Calculated properties

Calculations on the 155Gd Mössbauer spectrum of Gd2In (P63/mmc) with r2SCAN yield a mean isomer shift against a source in SmPd3 of 0.29 mm/s. With r2SCAN, we obtain for 155Gd Mössbauer spectroscopy of NiGdP (P6_3/mmc) a mean isomer shift against a source in SmPd3 of 0.51 mm/s.